DFT results

r2SCAN meta-GGA run on ScMgNi in P-62m, (10-10) surface, no spin finished: surface energy per unit area = 1.3 J/m^2